Task: estimate the r2SCAN+rVV10 result for amorphous Ti/Si-doped Ta2O5 (13 cation % Ti and 7 cation % Si) (remark: a learned potential made the glass).
Answer: electronic dielectric constant 4.20 and static dielectric constant 18.8

Task: estimate the r²SCAN result for Y2Pd3Al5 (space group Cmc2_1).
Answer: formation energy -0.82 eV per atom